DFT results

Crystal; Symmetry; Method; Result
monoclinic Mn₈CaO₁₆; Pc; DFT-HSE06; sizes of the largest moments within atomic spheres (Mn) 3.27 μB
Pt5Pd3; R-3m; EAM (force field); volume 14.8 Å³ per atom